## Pd9PtZn2 in P4/mmm
DFT-r2SCAN results
D(EF): 1.22 per eV per atom

## RuWCN in I4_1md
DFT-HSE06 results
remark: without LO-TO splitting
ω_max(Γ): 638 cm-1

## tin sesquioxide (Sn2O3) in R-3, O vacancy defect (Vac_O)
DFT-HSE06 results
remark: further charges may be stable
(0/+2) CTL above the VBM: 0.52 eV
(0/+2) CTL below the CBM: 2.69 eV
(-1/0) CTL above the VBM: 2.39 eV
(-1/0) CTL below the CBM: 0.83 eV
(-2/-1) CTL above the VBM: 2.60 eV
(-2/-1) CTL below the CBM: 0.61 eV

## Sm2EuBeO5 in P2_1/c
DFT-HSE06 results
remark: 4f levels left out
computed VBM–CBM gap: 2.50 eV